{"formula": "TmAgTe2", "sg": "R-3m", "xc": "MACE-MPA-0 (machine-learned potential)", "cell volume V (hexagonal axes, Z = 3) [Å³]": 351.3}
{"formula": "monoclinic Ca2MgAsN", "sg": "No. 11", "xc": "r²SCAN", "unit cell volume [Å³]": 201.5, "number of formula units Z": 2}
{"formula": "monoclinic CuNbO3", "sg": "No. 12", "xc": "HSE", "unit cell volume [Å³]": 560.0, "number of formula units Z": 8}
{"formula": "monoclinic CoSnF4", "sg": "No. 14", "xc": "r²SCAN+U+rVV10", "unit cell volume [Å³]": 1001, "number of atoms in the cell": 72}
{"formula": "CaTaSbO6", "sg": "P312", "xc": "HSE", "unit cell volume [Å³]": 121.2, "number of atoms in the cell": 9}
{"formula": "Mg4TeS3O16", "sg": "P-43m", "xc": "SevenNet-l3i5 (machine-learned potential)", "volume of the conventional unit cell (Z = 1) [Å³]": 522.2}
{"formula": "tetragonal NiPd3", "sg": "No. 139", "xc": "r²SCAN", "volume of the unit cell (8 atoms) [Å³]": 112.1, "volume per atom [Å³]": 14.01}
{"formula": "orthorhombic GaNb3O9", "sg": "No. 26", "xc": "r²SCAN", "unit cell volume [Å³]": 314.1, "number of atoms in the cell": 26}
{"formula": "CaZnGe", "sg": "Cmcm", "xc": "HISS", "cell volume (12 atoms) [Å³]": 263.0}
{"formula": "hexagonal CoSb6Te2", "sg": "No. 189", "xc": "rVV10", "cell volume [Å³]": 256.9, "number of atoms in the cell": 9}
{"formula": "tetradymite-type Sb2SeTe2", "xc": "rVV10", "unit cell volume (hexagonal axes, Z = 3) [Å³]": 483.3}
{"formula": "rhombohedral CsPd2Te3", "sg": "No. 166", "xc": "r²SCAN", "cell volume (hexagonal axes, Z = 6) [Å³]": 1215}
{"formula": "tetragonal BaHI", "sg": "No. 129", "xc": "r²SCAN+rVV10", "unit-cell volume (Z = 2) [Å³]": 170.8, "volume per atom [Å³]": 28.46}
{"formula": "tetragonal VPd5As", "sg": "No. 123", "xc": "HSE12", "remark": "doubtful: the cell isn't fully relaxed", "unit cell volume [Å³]": 108.0, "number of formula units Z": 1}
{"formula": "orthorhombic InB3N2P2", "sg": "No. 25", "xc": "PBE+D3(BJ)", "volume of the conventional unit cell (8 atoms) [Å³]": 114.8}
{"formula": "monoclinic Ta2WPtSi4", "sg": "No. 6", "xc": "GGA-PBE", "unit cell volume (Z = 1) [Å³]": 121.4, "volume per atom [Å³]": 15.17}
{"formula": "orthorhombic Zr3TiO8", "sg": "No. 71", "xc": "LDA", "conventional cell volume [Å³]": 285.3, "number of atoms in the cell": 24, "volume per atom [Å³]": 11.89}
{"formula": "tetragonal Cu2Cd5GaS8", "sg": "No. 111", "xc": "r²SCAN", "cell volume V (Z = 1) [Å³]": 360.6}
{"formula": "perovskite KUO3", "xc": "r²SCAN", "volume of the unit cell (5 atoms) [Å³]": 79.54}
{"formula": "V3Pd2", "sg": "I4/mmm", "xc": "revTPSS", "conventional cell volume (Z = 2) [Å³]": 136.9}
{"formula": "trigonal AcScWO6", "sg": "No. 149", "xc": "GGA-PBEsol", "unit cell volume [Å³]": 128.6, "number of formula units Z": 1}
{"formula": "tetragonal In4AlN5", "sg": "No. 119", "xc": "LDA", "cell volume V [Å³]": 280.4, "number of formula units Z": 2}
{"formula": "LaHfTaO6", "sg": "P42nm", "xc": "GGA-PBEsol", "cell volume [Å³]": 246.0, "number of atoms in the cell": 18, "volume per atom [Å³]": 13.67}
{"formula": "C32H26O2", "sg": "P-1", "xc": "r²SCAN+rVV10", "unit cell volume [Å³]": 555.0, "number of atoms in the cell": 60, "volume per atom [Å³]": 9.250}
{"formula": "tetragonal TaSb2", "sg": "No. 129", "xc": "TPSS", "unit cell volume (6 atoms) [Å³]": 136.2, "volume per atom [Å³]": 22.71}
{"formula": "hexagonal Ta4AuC2P", "sg": "No. 187", "xc": "LDA", "unit-cell volume [Å³]": 109.1, "number of formula units Z": 1}
{"formula": "Ag2B", "sg": "P-3m1", "xc": "r²SCAN+SOC", "cell volume V (Z = 2) [Å³]": 84.33, "volume per atom [Å³]": 14.05}
{"formula": "vacancy-ordered double perovskite Rb2PdBr6", "sg": "No. 225", "xc": "HSE", "volume of the unit cell [Å³]": 1199, "number of formula units Z": 4}
{"formula": "CdSnSTe", "sg": "I-4m2", "xc": "GGA-PBEsol", "unit cell volume (Z = 4) [Å³]": 403.4, "volume per atom [Å³]": 25.21}
{"formula": "rhombohedral GaAlO3", "sg": "No. 148", "xc": "GGA-PBE", "volume of the unit cell (hexagonal axes) [Å³]": 282.5, "number of atoms in the cell": 30}
{"formula": "tetragonal Mg2AgAlSe4", "sg": "No. 121", "xc": "HSE", "unit cell volume [Å³]": 408.1, "number of atoms in the cell": 16}
{"formula": "trigonal Ba2SrS3", "sg": "No. 164", "xc": "GGA-PBEsol", "unit-cell volume [Å³]": 179.8, "number of atoms in the cell": 6}